Calculated properties

HfPt₄Se₉Te (P3m1)
functional: rVV10
conventional cell volume: 347.6 Å³
number of atoms in the cell: 15

Lu2O3 (C2/m)
functional: r2SCAN meta-GGA
cell volume V (20 atoms): 259.0 Å³

Ca₂Ir₂Ge₂B (C2/m)
functional: r2SCAN meta-GGA
unit cell volume (Z = 2): 260.4 Å³

half-Heusler LuPtBi
functional: PET-OMat-S (machine-learned potential)
unit cell volume: 296.0 Å³
number of atoms in the cell: 12
volume per atom: 24.66 Å³

CdZn₅S₅Te (P3m1)
functional: Stillinger-Weber (force field)
unit cell volume (Z = 1): 264.4 Å³

L12 Fe₃Ge
functional: BLYP
unit-cell volume: 51.71 Å³
number of formula units Z: 1
volume per atom: 12.93 Å³

MgMnNi₄ (F4̄3m)
functional: r2SCAN meta-GGA
unit cell volume (Z = 4): 297.4 Å³

YLaAl₂O₆ (R3̄)
functional: r2SCAN meta-GGA
cell volume (hexagonal axes): 411.9 Å³
number of atoms in the cell: 30
volume per atom: 13.73 Å³

Mo₄GaB₄ (Immm)
functional: r2SCAN meta-GGA
volume of the conventional unit cell (18 atoms): 193.1 Å³

ordered ScHf₀.₅Zr₀.₅Rh₆ (I4/mmm)
functional: DFT (PBEsol)
volume of the conventional unit cell (32 atoms): 470.1 Å³

Sn₂Zn₃O₅ (R3m)
functional: r2SCAN meta-GGA
conventional cell volume (hexagonal axes): 428.4 Å³
number of atoms in the cell: 30
volume per atom: 14.28 Å³

K₈Zn₄Ge₄O₁₅(O₂) (P2₁)
functional: r2SCAN meta-GGA
cell volume (Z = 2): 993.3 Å³
volume per atom: 15.05 Å³

Al₂SbAs (Pmn2₁)
functional: r2SCAN+rVV10
volume of the conventional unit cell: 206.2 Å³
number of formula units Z: 2
volume per atom: 25.77 Å³

BaCeCo2O6 (P4/mmm)
functional: r2SCAN meta-GGA
unit-cell volume (Z = 1): 112.1 Å³

ordered Sc₀.₅Ga₀.₅N (R3̄m)
functional: PET-OMat-S+D3(BJ) (machine-learned potential)
unit cell volume (hexagonal axes, 24 atoms): 249.3 Å³
volume per atom: 10.39 Å³

NaAgCdSiO₄ (I4̄)
functional: HSE06 hybrid DFT
unit cell volume: 222.5 Å³
number of atoms in the cell: 16